{"formula": "Sc₃ZrSn₂C₂", "sg": "P3m1", "xc": "r²SCAN", "maximum ρλ over the transport axes [×10⁻¹⁶ Ω m²]": 220}
{"formula": "Ti₂PtBe₂", "sg": "P4/mbm", "xc": "r²SCAN", "formation energy [eV per atom]": -0.6}